DFT results

Q: What does r2SCAN+U+rVV10 give for the (001) face of CrRbI3 (space group C2/c) (outermost layer Rb, subsurface 2 I, from the bulk band edges)?
A: The surface electron affinity is 3.73 eV.

Task: estimate the HSE06 result for the (101) face of AlGaCu2Se4 (space group I-4) (outermost layer Cu, subsurface Se, Cu, Se and Ga, from the bulk band edges).
Answer: surface electron affinity 3.86 eV

Task: estimate the HSE06 result for the (101) face of AlInAg2Se4 (space group I-4) (outermost layer Ag, subsurface Se and Ag, from the bulk band edges).
Answer: surface electron affinity 4.46 eV

Task: estimate the r2SCAN result for the (001) face of SnSiO3 (space group P2/c) (outermost layer half a layer of O, subsurface O, O and Sn2O, from the bulk band edges).
Answer: surface electron affinity 3.01 eV

Task: estimate the r2SCAN result for the (001) face of stannic selenite (space group P21/c) (outermost layer SeO, subsurface O and O, from the bulk band edges).
Answer: surface electron affinity 3.44 eV

Task: estimate the r2SCAN result for the (110) face of TiCaGeO5 (space group C2/c) (outermost layer O, subsurface CaGeO, from the bulk band edges).
Answer: surface electron affinity 4.60 eV

Q: What does r2SCAN give for the (101) surface of LiSi2B (space group P42/nmc) (ending in Li over 2 Si, from the bulk band edges)?
A: The surface electron affinity is 2.66 eV.

Task: estimate the HSE06+D3 result for a two-dimensional crystal of CdAt2 (space group P-3m1) (1 layer).
Answer: surface electron affinity 3.55 eV